Computed values

Task: estimate the r²SCAN result for Cu3 Ni4 Sn1 [Pmma].
Answer: closest Ni–Cu contact distance 2.46 Å and closest Ni–Sn contact distance 2.57 Å